Gd2Hf2O7 (Fd-3m) was studied in r2SCAN meta-GGA, where its highest mode slope equals 4.5 cm-1/GPa, its highest mode Gruneisen parameter equals 1.04, its least Gruneisen parameter of modes from 50 cm-1 equals 0.8 and its bulk modulus equals 182 GPa.